1. Nb6PdAu (space group Pm-3): r²SCAN+rVV10 magnetic moment 0.0 μB/atom